Q: What does r²SCAN give for MoTi2Ge2Si4 in C222, #21 (under biaxial strain of +0.75% in the (100) plane)?
A: The density of states N(E) averaged over approximately E_F ± 0.2 eV is 0.293 states/eV per atom, the strain energy E_s is 2.006 meV atom⁻¹ and the mean in-plane stress σ_∥ (positive = tensile) is 2.979 GPa.

Task: estimate the GGA-PBEsol result for SnCoAg2 in P63/mmc, #194 (cell parameters taken from Mg2CoSn).
Answer: density of states N(E) averaged over approximately E_F ± 0.2 eV 0.880 states/eV per atom, spin polarization near the Fermi level -34.97 % and largest local magnetic moment (spin contribution) 0.743 Bohr magnetons

Q: What does r²SCAN give for TlNi2Pd in P4/mmm, #123?
A: The density of states N(E) averaged over approximately E_F ± 0.2 eV is 0.781 states/eV per atom, the mean Fermi speed is 2.780 10⁵ m/s, the spin polarization near the Fermi level is -67.99 % and the largest local magnetic moment (spin contribution) is 0.471 Bohr magnetons.

Task: estimate the PBEsol+SOC result for Al3Mn4Hf2 in P-3m1, #164.
Answer: density of states N(E) averaged over approximately E_F ± 0.2 eV 0.628 states/eV per atom, largest local magnetic moment (spin contribution) 1.404 Bohr magnetons and magnitude of the largest atomic orbital magnetic moment 0.023 Bohr magnetons